Computed values

## CdIn2GeAs4 (space group I-42m), (102) surface
r2SCAN+rVV10 results
surface ionization energy: 5.08 eV

## Nb(S2)(P2S6) (space group Cmce, no. 64), (001) face, terminated by S over 2 S, from the bulk band edges
HSE06 results
surface ionization energy: 5.98 eV

## TiGeO4 (space group Cmmm, no. 65), (010) face, terminated by O over TiGeO2, from the bulk band edges
HSE06 results
surface ionization energy: 9.05 eV

## orthorhombic distrontium germanide (space group Pnma, no. 62), (101) face, terminated by Sr over Ge, from the bulk band edges
r2SCAN results
surface ionization energy: 2.70 eV

## Cu2Ga2Se3S (space group C2), (001) surface, ending in Se over Ga, from the bulk band edges
r2SCAN results
surface ionization energy: 5.16 eV

## brannerite-type copper(II) metavanadate (space group C2/m, no. 12), (111) face, terminated by O over 2 O, from the bulk band edges
r2SCAN results
surface ionization energy: 7.48 eV

## CuMnBiSe3 (space group P2_1/m, no. 11), (001) face, 16.5 Å thick film
HSE06 results
remark: not the ground state
surface ionization energy: 5.66 eV

## Ca3Al2Ge3O12 (space group Ia-3d, no. 230), (110) face
r2SCAN results
surface ionization energy: 6.06 eV

## LaY7O12 (space group C2/c, no. 15), (110) face, terminated by YO2 over Y2O2, YO2 and O, from the bulk band edges
r2SCAN results
surface ionization energy: 5.08 eV

## In3AsO7 (space group P2_1/m, no. 11), (12-1) face
r2SCAN results
surface ionization energy: 7.03 eV

## (SF3)(BF4) (space group I-42m), (110) surface
r2SCAN results
surface ionization energy: 9.38 eV

## CsTeSe3 (space group P2_1/c, no. 14), (10-2) face
r2SCAN+rVV10 results
surface ionization energy: 3.54 eV